- FeCoF6 (space group R-3): CHGNet 0.3.0 (machine-learned potential) lowest Γ-point phonon frequency excluding acoustic modes (imaginary reported as negative) 74.68 cm-1
- AlO₆OsSr₂ (space group Fm-3m): r2SCAN Weiss constant θ -529 K
- Ca2BiF (space group P21/c), interstitial F, in the growth that favours it most: r2SCAN+rVV10 with HSE06 band edges (remark: further charges may be stable) E_form at the VBM (q = +1) 0.99 eV, E_form at the VBM (q = -1) 1.75 eV
- Fe₈Ga (2 0 1) (space group C2/m): r2SCAN E_surf 2.44 J m-2
- Am₂K₂O₇Ra (space group I4/mmm): r2SCAN energy separation to the next valence band of the same spin 0.00 eV
- amorphous La₁₈.₁₈Si₁₈.₁₈O₆₃.₆₄ (at.%), C interstitial defect: HSE06 (remark: this method failed its lab check; a learned potential made the glass) standard deviation of the (+4/+3) charge transition level above the VBM across sites 1.08 eV, standard deviation of the (+3/+2) charge transition level above the VBM across sites 0.87 eV, standard deviation of the (+2/+1) charge transition level above the VBM across sites 0.68 eV, standard deviation of the (0/-1) charge transition level above the VBM across sites 0.41 eV, standard deviation of the (-1/-2) charge transition level above the VBM across sites 0.89 eV, standard deviation of the (-2/-3) charge transition level above the VBM across sites 0.63 eV
- chalcopyrite GeSb₂Zn (1 1 4): r2SCAN E_surf 0.59 J m-2
- HfVSi (space group P4/nmm): r2SCAN reflectivity at 450 nm 54 %, reflectivity at 550 nm 56 %, reflectivity at 633 nm 56 %, reflectivity at 650 nm 57 %
- As₂Ca₆Ga₂Se₅ (space group P6₃/mmc): r2SCAN electronic part of the relative permittivity at the r²SCAN level 7.04
- Pt₂Ta₅V (space group P-4m2): r2SCAN relative change in magnetic moment per unit volumetric strain, (dM/M)/(dV/V) 2.44, bulk modulus −V(∂P/∂V) 233 GPa
- MgN₂Zr (space group I4₁/amd), missing N atom, in the growth that favours it most: r2SCAN with HSE06 band edges (remark: further charges may be stable) E_form at the VBM (q = +3) -2.94 eV, E_form at the VBM (q = +2) -2.16 eV, E_form at the VBM (q = +1) -0.63 eV, E_form at the VBM (q = 0) 0.96 eV
- Ti24CrAl7 (space group P-6m2): r2SCAN V/N 16.6 Å³ per atom
- Ag₃Sn (1 1 2) (space group I4/mmm), Ag₃Sn-terminated, with Ag₃Sn beneath: r2SCAN perpendicular relaxation of the outermost silver atoms away from the slab's central plane -0.01 Å, perpendicular relaxation of the outermost tin atoms away from the slab's central plane 0.12 Å
- BiF₅Zn (space group C2/c): r2SCAN Bi-site Vzz -17.4 ×10²¹ V/m², η of the EFG at Bi 0.36, abs(CQ) for Bi 177 MHz, max. NQR freq. (Bi) 29.2 MHz, Zn-site Vzz 4.84 ×10²¹ V/m², η of the EFG at Zn 0.88
- amorphous Si₀.₆₂Sr₀.₃₈O₀.₈₆₁N₀.₅₀₆: r2SCAN+rVV10 (remark: a learned potential made the glass) average BEC of N -2.24 e, average BEC of O -1.94 e, average BEC of Si 3.02 e, average BEC of Sr 2.47 e
- HfO₆Pb₂Zr (space group Fm-3m), on the lattice of Pb2HfTiO6: PBEsol computed minimum direct energy gap 2.363 eV
- KAgBr2 (space group Pmmn), 2 + 2 superlattice: LDA V/N 26.9 Å³ per atom
- FeGeIrMn (space group Pmn2₁): r2SCAN modulus of the Mn atomic spin moment with SO coupling 3.46 μB, modulus of the Fe atomic spin moment with SO coupling 2.36 μB, modulus of the Ir atomic spin moment with SO coupling 0.16 μB
- GeHfMnRh (space group F-43m): HSE06 V/N 14.4 Å³ per atom
- Pt₂ScY (space group Amm2): r2SCAN Y-site Vzz -0.97 ×10²¹ V/m², Sc-site Vzz -0.24 ×10²¹ V/m², η of the EFG at Sc 0.35, abs(CQ) for Sc 1.25 MHz, max. NQR freq. (Sc) 0.265 MHz
- CoGe₂ (space group Cmce), +0.75% biaxial strain in the (001) plane: PBEsol V/N 14.1 Å³ per atom
- Fr4RbBr5 (space group Immm), (010) surface, 7.3 Å film: r2SCAN E_surf 0.09 J m-2
- Au₂MgMn, (110) thin film, about 9 Å thick, with Cd for the outermost Mg: r2SCAN work function Φ 4.46 eV
- Cu₂PdSc₈ (space group C2/m): r2SCAN partial DOS of Sc 3d states at EF per eV and Sc atom 0.64, partial DOS of Pd 4d states at EF per eV and Pd atom 0.23, partial DOS of Cu 3d states at EF per eV and Cu atom 0.061